Task: estimate the HSE06+D3 result for triclinic C₁₄H₄Te₁₂ in No. 2.
Answer: largest Te–ligand distance in the first coordination shell 2.106 angstrom

Q: What does hybrid DFT (HSE06) give for orthorhombic AgCuHfRb₂Te₄ in No. 21 (P = 3 GPa)?
A: The largest Te–ligand distance in the first coordination shell is 2.777 angstrom and the relative volume change is -10.82 %.

Q: What does DFT (r2SCAN) give for monoclinic Mg₃STe₂ in No. 9 (P = 1 GPa)?
A: The largest Te–ligand distance in the first coordination shell is 2.788 angstrom and the relative volume change is -2.171 %.